DFT results

formula & symmetry & system & functional & remark & result \\
\hline
orthorhombic CrGaZnO4 & #74 & - & r2SCAN+U & - & number of electrons in occupied 3d states per Cr atom 4.1; occupied Cr 3d band center relative to the valence band maximum -1.86 eV; number of electrons in occupied 2p states per O atom 5.1; occupied O 2p band center relative to the valence band maximum -3.33 eV \\
tetragonal Zn2GeTe4 & #121 & - & r2SCAN+rVV10 & - & compression modulus 35 GPa \\
Ge0.26Se0.74 glass & - & - & r2SCAN+rVV10 & a learned potential made the glass & dens. 4.145 g/cc; elastic modulus (E) 13.392 GPa; average number of nearest neighbors per atom 2.520; average bond length 2.375 Å; formation energy per atom -0.152 eV per atom \\
A-type promethia & - & V_{O}⁰ (6-fold site), 30-atom cell, O-rich growth conditions & revTPSS & doubtful: it includes the strain energy of another functional's geometry & E_form 6.2 eV \\
tetragonal CoNiMg6O8 & #123 & - & r2SCAN+U & - & shear modulus μ 125 GPa; elastic modulus (E) 303 GPa; lateral contraction ratio ν 0.21; crystallographic density Dx 4.37 g/cc; incompressibility K 176 GPa; elastic anisotropy (universal index) 0.06 \\
AgZnBi & C2/m & - & r2SCAN+rVV10 & - & compression modulus 58 GPa \\
Si0.78Sr0.12Al0.1O1.83 glass & - & - & DFT-r2SCAN & a learned potential made the glass & zero-frequency dielectric constant 5.39 \\
monoclinic zirconium(IV) oxide & - & N_{O}-Ti_{Zr} complex & DFT-HSE06 & - & total magnetic moment in charge state +4 1 μB; total magnetic moment in charge state +3 0 μB; total magnetic moment in charge state +2 1 μB; total magnetic moment in charge state -1 0 μB; total magnetic moment in charge state -2 1 μB \\